Calculated properties

## Fe2Si [P-3m1, trigonal]
DFT-r2SCAN results
compliances at 0 K (S11 + S12): 1.92 1/TPa
compliances at 0 K (S13): -0.50 1/TPa
compliances at 0 K (S33): 2.58 1/TPa

## orthorhombic Mo2C
DFT-r2SCAN results
compliances at 0 K (S11): 3.20 1/TPa
compliances at 0 K (S22): 2.67 1/TPa
compliances at 0 K (S33): 2.67 1/TPa
compliances at 0 K (S12): -1.07 1/TPa
compliances at 0 K (S13): -1.11 1/TPa
compliances at 0 K (S23): -0.44 1/TPa

## Nb2B3 [Cmcm, orthorhombic]
DFT-r2SCAN results
compliances at 0 K (S11): 2.46 1/TPa
compliances at 0 K (S22): 2.04 1/TPa
compliances at 0 K (S33): 1.96 1/TPa
compliances at 0 K (S12): -0.59 1/TPa
compliances at 0 K (S13): -0.56 1/TPa
compliances at 0 K (S23): -0.29 1/TPa